With r2SCAN+U, we obtain for Hg$_{2}$PdNpO$_{6}$ [No. 12] a formation energy per atom of -1.43 eV atom⁻¹.
With r2SCAN+U+rVV10, we obtain for Tl$_{2}$VBr$_{4}$F$_{2}$ [No. 139] a formation energy per atom of -1.51 eV atom⁻¹.